DFT results

[PBE0] SmCrTeO6 in P-31c, No. 163: volume of the unit cell = 228.1 Å³, number of atoms in the cell = 18, volume per atom = 12.67 Å³
[r²SCAN] Os2HfGa in Fm-3m, No. 225: volume of the unit cell (16 atoms) = 247.7 Å³
[EAM (force field)] CoAg in Cmmm, No. 65: volume of the unit cell = 228.4 Å³, number of formula units Z = 8
[MACE-MPA-0 (machine-learned potential)] Pt3Cu2 in P4/m, No. 83: volume of the unit cell = 142.4 Å³, number of formula units Z = 2
[revTPSS] TaAl12 in Im-3, No. 204: volume of the unit cell = 438.8 Å³, number of formula units Z = 2
[r²SCAN+D4] InAlP2 in I-42d, No. 122: volume of the unit cell (16 atoms) = 363.4 Å³
[GGA-PBE] Nb3Au in Pm-3n: volume of the unit cell = 143.3 Å³, number of formula units Z = 2
[GGA-PBE] CsBCl4 in F-43m, No. 216: volume of the unit cell (24 atoms) = 852.7 Å³
[MACE-MPA-0+D3(BJ) (machine-learned potential)] CdZnSiO4 in Pmma, No. 51: volume of the unit cell = 157.0 Å³, number of formula units Z = 2
[r²SCAN] Ni3In2SbO8 in R-3m, No. 166: volume of the unit cell (hexagonal axes) = 503.2 Å³, number of formula units Z = 3
[GGA-PBEsol] Ga3AsP2 in Cc: volume of the unit cell = 501.7 Å³, number of atoms in the cell = 24, volume per atom = 20.90 Å³
[r²SCAN] MgCrS2 in C2/c: volume of the unit cell = 276.6 Å³, number of atoms in the cell = 16, volume per atom = 17.29 Å³
[r²SCAN+SOC] RuPtP in F-43m: volume of the unit cell = 172.6 Å³, number of atoms in the cell = 12
[r²SCAN] Ti6Mo2Zn in C2/m: volume of the unit cell = 294.1 Å³, number of formula units Z = 2
[DFT-LDA] Nb4N2PAs in P-6m2, No. 187: volume of the unit cell = 105.3 Å³, number of atoms in the cell = 8, volume per atom = 13.16 Å³
[GGA-PBE] ScIn3O6 in R3, No. 146: volume of the unit cell (hexagonal axes) = 388.7 Å³, number of formula units Z = 3